crystal	symmetry	system	theory	result
RuCrSr2O6	No. 225	double counting: following, kelvin: 600	PBEsol+DMFT at 600 K	magnetic ions' share of the states at the poorer edge of the gap by DMFT, taken as 0 if there is no gap or a wide band sets it 32 %
CoSbO4	I41md	double counting: following, kelvin: 600	PBEsol+DMFT at 600 K	magnetic ions' share of the states at the poorer edge of the gap by DMFT, taken as 0 if there is no gap or a wide band sets it 0.0 %; mean lasting moment of the Co atoms by DMFT 3.7 μB
Co2SiO4	No. 122	double counting: following, kelvin: 600	PBEsol+DMFT at 600 K	magnetic ions' share of the states at the poorer edge of the gap by DMFT, taken as 0 if there is no gap or a wide band sets it 0.0 %
Mn3BaO4	No. 121	double counting: following, kelvin: 600	PBEsol+DMFT at 600 K	magnetic ions' share of the states at the poorer edge of the gap by DMFT, taken as 0 if there is no gap or a wide band sets it 0.0 %